Computed values

Crystal; Space group; Functional; Cell volume V (16 atoms) [Å³]
PbHf₂O₅; Amm2, no. 38; hybrid DFT (HSE06); 226.6